* BaLaCoO₄ [P4/nmm, #129]: r2SCAN meta-GGA total magnetic moment per atom 0.00 Bohr magnetons per atom
* Li₈SrSn [P4mm, #99]: the learned potential PET-MAD, at its own relaxed structure and not DFT's mean atomic volume of the MLFF-optimized structure 26.25 Å³/atom, MLFF-predicted E_form after MLFF relaxation -0.067 eV atom⁻¹, MLIP energy above competing phases (MLIP-relaxed structures) 156 meV/atom
* Mn₂VBr₆ [P2/m, #10]: r2SCAN+rVV10 exchange splitting of the conduction band minimum 0.97 eV
* ScNiB₂ [Pnma, #62], no spin: r2SCAN meta-GGA crystal density 5.06 g/cc, cohesive energy 5.90 eV atom⁻¹, D(EF) 0.44 per eV per atom
* CsAlTi₂O₆ [R3m, #160]: r2SCAN meta-GGA calculated bandgap 2.49 eV
* rhombohedral AgSbTe₂: rSCAN E_form -0.09 eV atom⁻¹ [lab value: AgSbTe2 (Fm-3m): formation enthalpy -44.5 kJ/mol (298 K, EMF)]
* TiSnO₄ [I4₁md, #109]: HSE06 hybrid DFT calculated minimum direct energy gap 3.44 eV
* SnGeSe2 [Pmc21], sheet, 3 layers: HSEsol calculated minimum vertical band gap 1.143 eV
* ordered Na₀.₅Li₀.₅H [P4/mmm, #123], +2% biaxial strain in the (001) plane, other dimensions held: DFT (PBEsol) direction-averaged hole mass mh (harmonic mean) 0.675 m_0, energy difference ΔE with respect to the unstrained lattice 1.195 meV/atom, mean in-plane stress σ∥ (positive = tensile) 1.400 GPa
* RbSbSe₂ [C2/c, #15]: r2SCAN+rVV10 calculated minimum direct energy gap 1.64 eV
* CdPb₅S₆ [Cmm2, #35]: GLLB-SC (remark: doubtful) average electron effective mass 0.24 m_0
* TaSi [Pm-3m]: PW91 (remark: doubtful) average vF 4.798 10⁵ m/s